At the PBEsol level, Sm3SbO3 (C2/m) (remark: other calculations of this phase find no net moment) shows a magnetic moment of 15.66 μB per formula unit.